Ca1 Ga1 N1 [P4/nmm], (110) surface plane, Ca1 Ga1 N1 termination above Ca1 Ga1 N1 | r2SCAN | outward shift δz of outer Ca atoms with respect to mid-slab -0.04 Å | outward shift δz of outer Ga atoms with respect to mid-slab 0.04 Å | outward shift δz of outer N atoms with respect to mid-slab -0.07 Å
γ-titanium aluminide [P4/mmm] | r2SCAN | one-dimensional rms displacement of Ti atoms at 0 K 0.043 Å | one-dimensional rms displacement of Al atoms at 0 K 0.050 Å